Simulation summary

Formula, Space group, System, Method, Remark, Result
VWPt2, Cmmm, -, r²SCAN, -, states at the Fermi level per eV per atom of its element (V 3d) 0.75; states at the Fermi level per eV per atom of its element (W 5d) 0.80; states at the Fermi level per eV per atom of its element (Pt 5d) 0.23
Ti4CuAgAl6, C2/m, -, PBEsol, -, lowest optical phonon at the zone centre (negative if imaginary) 105.5 cm⁻¹
HgPSeS2, P-1, -, r²SCAN+SOC, -, valence spin splitting 0.00 meV; valence spin splitting coefficient α 0.00 eV Å; conduction spin splitting 0.00 meV; conduction spin splitting coefficient α 0.00 eV Å
SrAs2O6, P6_3/mcm, "(10-12) face, top layer 2 O, then As, from the bulk band edges", r²SCAN, -, surface electron affinity 3.5 eV
P63/mmc V2AlC(0001) on Fm-3m BaSe(100), -, -, r²SCAN+rVV10, -, shortest distance across 2.53 Å; interface dipole 2.74 eV
Cu2CoSnS4, Fmm2, -, MS2, -, magnetic moment 0.0 μB/atom
ScAuAg, I4mm, [110] axis strained uniaxially by -2%, WC, -, density of states within about 0.2 eV of the Fermi level 0.371 states/eV per atom; mean Fermi velocity 5.422 10⁵ m/s
Fe4Al, I4/m, -, "r²SCAN+DMFT at 600 K with a fixed double counting, paramagnetic", -, paramagnet's gap by DMFT 0.0 eV; largest instantaneous local moment along one axis by DMFT 2.16 μB; paramagnet's largest lasting local moment along one axis by DMFT 1.37 μB
half-Heusler TiPdSn, -, -, HSE06, -, calculated band gap 0.7 eV
CaF2, Fm-3m, Y on Ca's site next to interstitial F, HSE06, the host may rearrange around F_i(+1), binding energy (positive if they attract) (Fermi level at the host's own trapped hole's level) -0.35 eV
K3Na2SnP3, Cmce, nickel at the tin position (Ni_{Sn}), HSE06, -, transition level above valence band (+2/+1) 0.42 eV; transition level below conduction band (+2/+1) 1.40 eV; transition level above valence band (+1/-1) 0.89 eV; transition level below conduction band (+1/-1) 0.93 eV; transition level above valence band (-1/-2) 1.53 eV; transition level below conduction band (-1/-2) 0.30 eV
Ni3CuSn3, Cm, -, PBEsol, -, volume 16 Å³/atom
(H3O)K2UO2(C2O4)2(HSeO3)·H2O, P-1, -, r²SCAN+U, -, nearest neighbours (H–O) 0.98 Å; nearest neighbours (C–O) 1.23 Å; nearest neighbours (O–Se) 1.66 Å; nearest neighbours (U–O) 1.79 Å; nearest neighbours (K–O) 2.64 Å
K2LiGaF6, Fm-3m, "Ga on Li's site, in the growth that favours it most", r²SCAN with HSE06 band edges, further charges may be stable, formation energy with Fermi level at valence band top (charge +2) -9.63 eV; formation energy with Fermi level at valence band top (charge +1) -3.30 eV; formation energy with Fermi level at valence band top (charge 0) 2.42 eV
Cs4B9S9, P-1, "(001) face, top layer Cs, then S and Cs, from the bulk band edges", r²SCAN, -, surface ionization energy 4.6 eV
GaSnO(BO3), Pnma, -, r²SCAN, -, static dielectric constant 12
TaRh3Al2, P4/mmm, -, PBEsol+SOC, -, electron phonon coupling lambda 0.27; three lowest branches share of lambda 66 %; superconducting temperature 0.00 K; superconducting temperature anisotropic 0.25 K; Sommerfeld coefficient with phonon enhancement 5.6 mJ/(K² mol of formula units); states of both spins at Fermi level 0.31 per eV per atom
LiIrSn2O6, R3, cell parameters taken from LiIrPb2O6, HSE06, -, calculated smallest direct gap 1.199 eV
Tl3Mn2SnBr9, P-3m1, -, r²SCAN+U+rVV10, -, nearest neighbours (Mn–Br) 2.60 Å; nearest neighbours (Sn–Br) 2.88 Å; nearest neighbours (Tl–Br) 3.44 Å
GaAl2N3, Cc, "N vacancy, site 4a at 0.37 0.41 0.12", r²SCAN with HSE06 band edges, -, emission width at 300 K (hole capture at charge 0) 0.54 eV
C8H6ClN3O2S4, P-1, -, r²SCAN+rVV10, -, bulk over shear modulus 2.57; longitudinal sound speed 3.29 km/s; transverse sound speed 1.66 km/s; mean sound speed 1.87 km/s; Debye temperature 235 K; minimum lattice thermal conductivity 0.66 W/(m K)
InSiTe, R-3m, T = 600 K, r²SCAN+rVV10, -, frequency below which heat is carried (50%) 48 cm-1; frequency below which heat is carried (90%) 189 cm-1
C17H19ClN2O3, C2, -, r²SCAN+rVV10, -, elastic constant (C46) -0.9 GPa
Y3Co2Ge3, Cmcm, -, r²SCAN, -, mean on site force constant (Y) 116 N/m; mean on site force constant (Co) 105 N/m; mean on site force constant (Ge) 133 N/m